Calculations on Ga₂GeS [I4̄2d] with optB88-vdW yield a volume of the conventional unit cell of 378.6 Å³, a number of atoms in the cell of 16 and a volume per atom of 23.66 Å³. Calculations on ScTiMn₄ [F4̄3m] with PET-OMat-S (machine-learned potential) yield a volume of the conventional unit cell (24 atoms) of 318.0 Å³. With PET-MAD-S 1.6 (machine-learned potential), we obtain for TaV3Si3Ge [Pm] (remark: doubtful: it relaxed to a cell whose proportions differ from the given one's by over 8%) a volume of the conventional unit cell (8 atoms) of 111.0 Å³. Calculations on CoSBr [Pmmn] with rVV10 yield a volume of the conventional unit cell of 120.1 Å³, a number of atoms in the cell of 6 and a volume per atom of 20.02 Å³.